Calculated properties

Q: What does r²SCAN give for tetragonal Rh$_{4}$AgZn$_{5}$ intermetallic (space group #123)?
A: The bulk modulus B is 168 GPa.

Task: estimate the r²SCAN result for hexagonal Co$_{3}$Os intermetallic (space group #187).
Answer: bulk modulus B 259 GPa

Q: What does r²SCAN give for CoNi8 (space group I4/mmm)?
A: The bulk modulus B is 223 GPa.

Q: What does vdW-DF3-opt2 give for PdPtSi (space group F-43m)?
A: The bulk modulus B is 194 GPa.

Q: What does r²SCAN give for orthorhombic Tl$_{4}$Pb$_{2}$Bi intermetallic (space group #71)?
A: The bulk modulus B is 36 GPa.

Q: What does r²SCAN give for tetragonal LaCu$_{2}$O$_{4}$ (lanthanum copper oxide) (space group #88)?
A: The bulk modulus B is 158 GPa.

Q: What does r²SCAN give for monoclinic Al$_{3}$NaSi$_{3}$O$_{11}$ (space group #9)?
A: The bulk modulus B is 66 GPa.

Task: estimate the r²SCAN result for monoclinic Ag$_{5}$H$_{2}$F$_{12}$ (space group #12).
Answer: bulk modulus B 39 GPa